Simulation summary

1. hexagonal NbTiCAs (P63mc): PET-MAD-S 1.6 (machine-learned potential) unit-cell volume (8 atoms) 110.4 Å³
2. hexagonal Au3V (P63/mmc): SevenNet-0 (machine-learned potential) unit-cell volume (8 atoms) 138.7 Å³, volume per atom 17.34 Å³
3. Pt3CuBe4 (Im-3m): MS2 unit-cell volume (16 atoms) 173.1 Å³
4. Eu2TiO3Br (P4/nmm): PBE unit-cell volume 250.0 Å³, number of atoms in the cell 14
5. spinel cadmium indate: PW91 unit-cell volume 801.1 Å³, number of atoms in the cell 56
6. 4H-tin disulfide (P63mc): r2SCAN+rVV10 unit-cell volume 138.5 Å³, number of atoms in the cell 6, volume per atom 23.09 Å³
7. wurtzite MgTe (P63mc): LAK unit-cell volume 138.7 Å³, number of atoms in the cell 4
8. rhombohedral Hf3TeSe8 (R-3m): LDA unit-cell volume (hexagonal axes) 901.1 Å³, number of formula units Z 3
9. rock-salt hafnium nitride (Fm-3m): rev-vdW-DF2 unit-cell volume 92.09 Å³, number of atoms in the cell 8
10. CaMg2P2 (P-3m1): PBEsol unit-cell volume (5 atoms) 105.8 Å³
11. tetragonal B3As2Sb (P-4m2): r2SCAN unit-cell volume 181.2 Å³, number of atoms in the cell 12
12. monoclinic TiSi2O6 (C2): PBE unit-cell volume 276.8 Å³, number of atoms in the cell 18
13. Sn2Sb2Se5 (P-3m1): optB86b-vdW unit-cell volume (9 atoms) 244.0 Å³, volume per atom 27.11 Å³
14. GaInAs2 (Pmc21): PBEsol unit-cell volume 203.6 Å³, number of formula units Z 2
15. tetragonal Sc2SbP (P4/mmm): PET-OMAD-S (machine-learned potential) unit-cell volume 85.70 Å³, number of atoms in the cell 4
16. trigonal ScLu2Li3Te6 (P-31m): PBEsol unit-cell volume 309.4 Å³, number of formula units Z 1